LaGaTeO6 (#163), O vacancy (VO); the study of a defect in HSE06 (with r2SCAN's lattice and size correction); defect's donor level by HSE06, below the conduction-band bottom: 2.93 eV; distance of the anion vacancy's deepest level from a band edge, by HSE06: 2.44 eV
PbHfS3 (#62), S vacancy (VS); the study of a defect in HSE06 (on r2SCAN's structures); defect's donor level by HSE06, below the conduction-band bottom: 0.65 eV; distance of the anion vacancy's deepest level from a band edge, by HSE06: 0.73 eV